DFT results

YAsO (P4/nmm)
functional: r2SCAN+rVV10
total magnetic moment per formula unit: 0.00 μB

LuSi3O (P-3m1)
functional: r2SCAN+rVV10
total magnetic moment per formula unit: 0.00 μB

Bi2Pt6P (I4/mmm)
functional: r2SCAN
total magnetic moment per formula unit: 0.00 μB

Ga6La4O15 (Ima2)
functional: r2SCAN
total magnetic moment per formula unit: 0.00 μB